{"compound": "AlIn₂Pt₂RhZr₃", "space_group": "Amm2, No. 38", "method": "r2SCAN", "ħω_p [eV]": 2.97, "v_F,rms [×10⁵ m/s]": 4.18, "resistivity–mean free path product (ρλ) [×10⁻¹⁶ Ω m²]": 26.3, "minimum unscreened plasma frequency [eV]": 1.00, "largest intraband plasma frequency [eV]": 4.90, "ρλ along the most favorable axis [×10⁻¹⁶ Ω m²]": 10.3}
{"compound": "MgInSn3", "space_group": "Ama2", "method": "r2SCAN", "ħω_p [eV]": 3.05, "v_F,rms [×10⁵ m/s]": 5.37, "resistivity–mean free path product (ρλ) [×10⁻¹⁶ Ω m²]": 30.7, "minimum unscreened plasma frequency [eV]": 1.96, "largest intraband plasma frequency [eV]": 4.06, "ρλ along the most favorable axis [×10⁻¹⁶ Ω m²]": 18.5}
{"compound": "GaMgLa₂", "space_group": "P4/mmm, No. 123", "method": "r2SCAN", "ħω_p [eV]": 3.08, "v_F,rms [×10⁵ m/s]": 3.01, "resistivity–mean free path product (ρλ) [×10⁻¹⁶ Ω m²]": 17.0, "minimum unscreened plasma frequency [eV]": 2.84, "largest intraband plasma frequency [eV]": 3.51, "ρλ along the most favorable axis [×10⁻¹⁶ Ω m²]": 14.0}
{"compound": "Ag₂PtCa₄", "space_group": "R-3m, No. 166", "method": "r2SCAN", "ħω_p [eV]": 3.50, "v_F,rms [×10⁵ m/s]": 5.07, "resistivity–mean free path product (ρλ) [×10⁻¹⁶ Ω m²]": 22.0, "minimum unscreened plasma frequency [eV]": 3.29, "largest intraband plasma frequency [eV]": 3.60, "ρλ along the most favorable axis [×10⁻¹⁶ Ω m²]": 20.6}
{"compound": "Bi₂Sn₆Ba", "space_group": "C2/m, No. 12", "method": "r2SCAN+rVV10", "ħω_p [eV]": 3.36, "v_F,rms [×10⁵ m/s]": 6.82, "resistivity–mean free path product (ρλ) [×10⁻¹⁶ Ω m²]": 32.1, "minimum unscreened plasma frequency [eV]": 2.28, "largest intraband plasma frequency [eV]": 4.08, "ρλ along the most favorable axis [×10⁻¹⁶ Ω m²]": 23.1}
{"compound": "B27-TiB", "method": "r2SCAN", "ħω_p [eV]": 4.45, "v_F,rms [×10⁵ m/s]": 4.19, "resistivity–mean free path product (ρλ) [×10⁻¹⁶ Ω m²]": 10.6, "minimum unscreened plasma frequency [eV]": 3.32, "largest intraband plasma frequency [eV]": 5.95, "ρλ along the most favorable axis [×10⁻¹⁶ Ω m²]": 5.94}
{"compound": "In₃CuMg₄", "space_group": "P4/mmm, No. 123", "method": "r2SCAN", "ħω_p [eV]": 8.10, "v_F,rms [×10⁵ m/s]": 12.1, "resistivity–mean free path product (ρλ) [×10⁻¹⁶ Ω m²]": 9.71, "minimum unscreened plasma frequency [eV]": 7.42, "largest intraband plasma frequency [eV]": 8.42, "ρλ along the most favorable axis [×10⁻¹⁶ Ω m²]": 9.25}
{"compound": "Mn₂CrV", "space_group": "P4/mmm, No. 123", "method": "r2SCAN", "ħω_p [eV]": 4.88, "v_F,rms [×10⁵ m/s]": 6.12, "resistivity–mean free path product (ρλ) [×10⁻¹⁶ Ω m²]": 13.3, "minimum unscreened plasma frequency [eV]": 4.84, "largest intraband plasma frequency [eV]": 4.90, "ρλ along the most favorable axis [×10⁻¹⁶ Ω m²]": 13.0}
{"compound": "MoV₂F₈", "space_group": "C2/m, No. 12", "method": "r2SCAN+U", "ħω_p [eV]": 0.40, "v_F,rms [×10⁵ m/s]": 0.34, "resistivity–mean free path product (ρλ) [×10⁻¹⁶ Ω m²]": 107, "minimum unscreened plasma frequency [eV]": 0.01, "largest intraband plasma frequency [eV]": 0.54, "ρλ along the most favorable axis [×10⁻¹⁶ Ω m²]": 63.8}
{"compound": "SnAu₄Mn", "space_group": "P4/mmm, No. 123", "method": "r2SCAN", "ħω_p [eV]": 5.35, "v_F,rms [×10⁵ m/s]": 8.38, "resistivity–mean free path product (ρλ) [×10⁻¹⁶ Ω m²]": 15.8, "minimum unscreened plasma frequency [eV]": 3.04, "largest intraband plasma frequency [eV]": 6.19, "ρλ along the most favorable axis [×10⁻¹⁶ Ω m²]": 12.2}
{"compound": "Cu₂Bi₂LaO₄S₂", "space_group": "I4/mmm, No. 139", "method": "r2SCAN+rVV10", "ħω_p [eV]": 1.66, "v_F,rms [×10⁵ m/s]": 2.19, "resistivity–mean free path product (ρλ) [×10⁻¹⁶ Ω m²]": 40.7, "minimum unscreened plasma frequency [eV]": 0.19, "largest intraband plasma frequency [eV]": 2.03, "ρλ along the most favorable axis [×10⁻¹⁶ Ω m²]": 27.3}
{"compound": "TcTa₂", "space_group": "I4/mmm, No. 139", "method": "r2SCAN", "ħω_p [eV]": 5.78, "v_F,rms [×10⁵ m/s]": 7.93, "resistivity–mean free path product (ρλ) [×10⁻¹⁶ Ω m²]": 12.0, "minimum unscreened plasma frequency [eV]": 4.39, "largest intraband plasma frequency [eV]": 6.37, "ρλ along the most favorable axis [×10⁻¹⁶ Ω m²]": 9.95}
{"compound": "Mg₂Ca₃Ba", "space_group": "P4/mmm, No. 123", "method": "r2SCAN", "ħω_p [eV]": 3.21, "v_F,rms [×10⁵ m/s]": 4.41, "resistivity–mean free path product (ρλ) [×10⁻¹⁶ Ω m²]": 23.6, "minimum unscreened plasma frequency [eV]": 2.16, "largest intraband plasma frequency [eV]": 3.62, "ρλ along the most favorable axis [×10⁻¹⁶ Ω m²]": 19.8}
{"compound": "Au₂Co₂Zr₇", "space_group": "Imm2, No. 44", "method": "r2SCAN", "ħω_p [eV]": 2.41, "v_F,rms [×10⁵ m/s]": 2.40, "resistivity–mean free path product (ρλ) [×10⁻¹⁶ Ω m²]": 22.3, "minimum unscreened plasma frequency [eV]": 1.48, "largest intraband plasma frequency [eV]": 3.54, "ρλ along the most favorable axis [×10⁻¹⁶ Ω m²]": 10.8}
{"compound": "In₂ZrY", "space_group": "Cmmm, No. 65", "method": "r2SCAN", "ħω_p [eV]": 3.99, "v_F,rms [×10⁵ m/s]": 5.07, "resistivity–mean free path product (ρλ) [×10⁻¹⁶ Ω m²]": 17.1, "minimum unscreened plasma frequency [eV]": 3.23, "largest intraband plasma frequency [eV]": 4.36, "ρλ along the most favorable axis [×10⁻¹⁶ Ω m²]": 13.8}
{"compound": "ZrV2Ru3", "space_group": "P4/mmm", "method": "r2SCAN", "ħω_p [eV]": 3.91, "v_F,rms [×10⁵ m/s]": 3.38, "resistivity–mean free path product (ρλ) [×10⁻¹⁶ Ω m²]": 12.5, "minimum unscreened plasma frequency [eV]": 3.15, "largest intraband plasma frequency [eV]": 4.24, "ρλ along the most favorable axis [×10⁻¹⁶ Ω m²]": 11.2}
{"compound": "InNa", "space_group": "Fd-3m, No. 227", "method": "r2SCAN", "ħω_p [eV]": 2.96, "v_F,rms [×10⁵ m/s]": 7.25, "resistivity–mean free path product (ρλ) [×10⁻¹⁶ Ω m²]": 45.2}
{"compound": "AlZn₂Pd₃", "space_group": "P-3m1, No. 164", "method": "r2SCAN", "ħω_p [eV]": 7.64, "v_F,rms [×10⁵ m/s]": 9.40, "resistivity–mean free path product (ρλ) [×10⁻¹⁶ Ω m²]": 8.19, "minimum unscreened plasma frequency [eV]": 7.44, "largest intraband plasma frequency [eV]": 7.73, "ρλ along the most favorable axis [×10⁻¹⁶ Ω m²]": 7.99}
{"compound": "SnAuPd₄", "space_group": "C2/m, No. 12", "method": "r2SCAN", "ħω_p [eV]": 5.72, "v_F,rms [×10⁵ m/s]": 7.30, "resistivity–mean free path product (ρλ) [×10⁻¹⁶ Ω m²]": 11.6, "minimum unscreened plasma frequency [eV]": 5.01, "largest intraband plasma frequency [eV]": 6.27, "ρλ along the most favorable axis [×10⁻¹⁶ Ω m²]": 10.3}
{"compound": "Al₂AgNi", "space_group": "P4/mmm, No. 123", "method": "r2SCAN", "ħω_p [eV]": 7.18, "v_F,rms [×10⁵ m/s]": 10.9, "resistivity–mean free path product (ρλ) [×10⁻¹⁶ Ω m²]": 10.6, "minimum unscreened plasma frequency [eV]": 7.03, "largest intraband plasma frequency [eV]": 7.47, "ρλ along the most favorable axis [×10⁻¹⁶ Ω m²]": 10.5}
{"compound": "Ga₅CrHf", "space_group": "P4/mmm, No. 123", "method": "r2SCAN", "ħω_p [eV]": 4.46, "v_F,rms [×10⁵ m/s]": 6.20, "resistivity–mean free path product (ρλ) [×10⁻¹⁶ Ω m²]": 17.5, "minimum unscreened plasma frequency [eV]": 3.05, "largest intraband plasma frequency [eV]": 5.02, "ρλ along the most favorable axis [×10⁻¹⁶ Ω m²]": 14.7}
{"compound": "Y2PdAg3", "space_group": "Pmm2", "method": "r2SCAN", "ħω_p [eV]": 4.69, "v_F,rms [×10⁵ m/s]": 5.29, "resistivity–mean free path product (ρλ) [×10⁻¹⁶ Ω m²]": 13.0, "minimum unscreened plasma frequency [eV]": 3.40, "largest intraband plasma frequency [eV]": 5.45, "ρλ along the most favorable axis [×10⁻¹⁶ Ω m²]": 10.2}
{"compound": "YRhGa4", "space_group": "Pmma", "method": "r2SCAN", "ħω_p [eV]": 2.98, "v_F,rms [×10⁵ m/s]": 4.34, "resistivity–mean free path product (ρλ) [×10⁻¹⁶ Ω m²]": 29.5, "minimum unscreened plasma frequency [eV]": 2.71, "largest intraband plasma frequency [eV]": 3.16, "ρλ along the most favorable axis [×10⁻¹⁶ Ω m²]": 23.9}
{"compound": "SrCu2Sb2", "space_group": "P4/nmm", "method": "r2SCAN", "ħω_p [eV]": 4.73, "v_F,rms [×10⁵ m/s]": 8.10, "resistivity–mean free path product (ρλ) [×10⁻¹⁶ Ω m²]": 19.4, "minimum unscreened plasma frequency [eV]": 2.47, "largest intraband plasma frequency [eV]": 5.52, "ρλ along the most favorable axis [×10⁻¹⁶ Ω m²]": 14.7}